Computed values

Q: What does r2SCAN+rVV10 with HSE06 band edges give for I4mm BaSrTi2O6(100) [perovskite (110)] on R3c BiAlO3(11-20)?
A: The ΔEv (BaSrTi2O6 relative to BiAlO3) is -0.11 eV.

Q: What does r2SCAN+rVV10 with HSE06 band edges give for lithium zinc nitride (110) covered by beryllium sulfide (110)?
A: The ΔEv (BeS relative to LiZnN) is -0.450 eV and the ΔEc (BeS relative to LiZnN) is 1.73 eV.

Task: estimate the r2SCAN+rVV10 with HSE06 band edges result for copper gallium sulfide (110) covered by gadolinium aluminate (100) (remark: 4f levels left out).
Answer: ΔEv (GdAlO3 relative to CuGaS2) -2.89 eV and ΔEc (GdAlO3 relative to CuGaS2) 1.76 eV

Q: What does r2SCAN+rVV10 with HSE06 band edges give for SrMg2Bi2(0001) covered by MgO2H2(0001)?
A: The ΔEv (MgO2H2 relative to SrMg2Bi2) is -5.04 eV and the ΔEc (MgO2H2 relative to SrMg2Bi2) is 0.939 eV.

Task: estimate the r2SCAN+rVV10 with HSE06 band edges result for ZrGeTe4(010) covered by barium stannate (110).
Answer: ΔEv (BaSnO3 relative to ZrGeTe4) -2.82 eV and ΔEc (BaSnO3 relative to ZrGeTe4) -0.87 eV

Q: What does r2SCAN+rVV10 with HSE06 band edges give for barium orthovanadate (0001) covered by tungsten diselenide (0001)?
A: The ΔEv (WSe2 relative to Ba3V2O8) is 0.70 eV and the ΔEc (WSe2 relative to Ba3V2O8) is -3.23 eV.

Q: What does r2SCAN+rVV10 with HSE06 band edges give for lanthanum chromite (110) covered by barium nickelate (10-10)?
A: The ΔEv (BaNiO3 relative to LaCrO3) is -0.73 eV and the ΔEc (BaNiO3 relative to LaCrO3) is -1.94 eV.

Task: estimate the r2SCAN+rVV10 with HSE06 band edges result for tetragonal hafnium oxide (100) covered by strontium fluoride (111), fit 2.
Answer: ΔEv (SrF2 relative to HfO2) -2.75 eV and ΔEc (SrF2 relative to HfO2) 0.0177 eV

Task: estimate the r2SCAN+rVV10 with HSE06 band edges result for hexagonal molybdenum disulfide (0001) covered by Al5C3N(0001).
Answer: ΔEv (Al5C3N relative to MoS2) 0.538 eV and ΔEc (Al5C3N relative to MoS2) 1.39 eV

Task: estimate the r2SCAN+rVV10 with HSE06 band edges result for ε-GaSe(0001) covered by silver copper sulfide (001).
Answer: ΔEv (AgCuS relative to GaSe) 0.77 eV and ΔEc (AgCuS relative to GaSe) 0.12 eV

Task: estimate the r2SCAN+rVV10 with HSE06 band edges result for AlInAs2(100) [zincblende (110)] covered by tetragonal hafnium oxide (001), fit 2.
Answer: ΔEv (HfO2 relative to AlInAs2) -3.72 eV and ΔEc (HfO2 relative to AlInAs2) 1.19 eV

Task: estimate the r2SCAN+rVV10 with HSE06 band edges result for I41/amd TbAsO4(110) on R-3 Ba2BiSbO6(10-11) (remark: 4f levels left out).
Answer: ΔEv (TbAsO4 relative to Ba2BiSbO6) -2.71 eV and ΔEc (TbAsO4 relative to Ba2BiSbO6) 0.592 eV

Task: estimate the r2SCAN+rVV10 with HSE06 band edges result for potassium phosphide (10-10) covered by zinc oxide (11-20).
Answer: ΔEv (ZnO relative to K3P) -2.35 eV and ΔEc (ZnO relative to K3P) -0.702 eV

Q: What does r2SCAN+rVV10 with HSE06 band edges give for palladium thiophosphate (0001) covered by hexagonal boron nitride (0001)?
A: The ΔEv (BN relative to Pd3P2S8) is -0.168 eV and the ΔEc (BN relative to Pd3P2S8) is 2.83 eV.

Task: estimate the r2SCAN+rVV10 with HSE06 band edges result for tungsten diselenide (0001) covered by barium iodide (001).
Answer: ΔEv (BaI2 relative to WSe2) -0.504 eV and ΔEc (BaI2 relative to WSe2) 1.98 eV

Task: estimate the r2SCAN+rVV10 with HSE06 band edges result for F-43m ScPtSb(110) on F-43m BP(110).
Answer: ΔEv (ScPtSb relative to BP) 0.842 eV and ΔEc (ScPtSb relative to BP) -0.331 eV

Q: What does r2SCAN+rVV10 with HSE06 band edges give for cadmium telluride (110) covered by magnesium hydride (110)?
A: The ΔEv (MgH2 relative to CdTe) is -2.01 eV and the ΔEc (MgH2 relative to CdTe) is 1.58 eV.

Q: What does r2SCAN+rVV10 with HSE06 band edges give for GST(0001) covered by AgYTe2(101)?
A: The ΔEv (AgYTe2 relative to Ge2Sb2Te5) is -0.43 eV and the ΔEc (AgYTe2 relative to Ge2Sb2Te5) is 0.67 eV.

Task: estimate the r2SCAN+rVV10 with HSE06 band edges result for copper gallium diselenide (110) covered by gallium arsenide (110).
Answer: ΔEv (GaAs relative to CuGaSe2) 0.35 eV

Task: estimate the r2SCAN+rVV10 with HSE06 band edges result for ruthenium diantimonide (010) covered by magnesium telluride (10-10).
Answer: ΔEv (MgTe relative to RuSb2) -0.927 eV and ΔEc (MgTe relative to RuSb2) 1.66 eV

Q: What does r2SCAN+rVV10 with HSE06 band edges give for Fm-3m Ba2MgWO6(111) on P63/mmc InGaO3(0001)?
A: The ΔEv (Ba2MgWO6 relative to InGaO3) is 2.96 eV and the ΔEc (Ba2MgWO6 relative to InGaO3) is 3.95 eV.

Task: estimate the r2SCAN+rVV10 with HSE06 band edges result for lanthanum yttrium oxide (100) covered by YAG(110).
Answer: ΔEv (Y3Al5O12 relative to LaYO3) -0.557 eV and ΔEc (Y3Al5O12 relative to LaYO3) -0.666 eV

Q: What does r2SCAN+rVV10 with HSE06 band edges give for tetragonal lead titanate (100) covered by aluminum phosphide (110)?
A: The ΔEv (AlP relative to PbTiO3) is 1.25 eV and the ΔEc (AlP relative to PbTiO3) is 0.657 eV.

Q: What does r2SCAN+rVV10 with HSE06 band edges give for MgRh2O4(111) covered by Ba5Ta4O15(0001)?
A: The ΔEv (Ba5Ta4O15 relative to MgRh2O4) is -2.16 eV and the ΔEc (Ba5Ta4O15 relative to MgRh2O4) is -0.92 eV.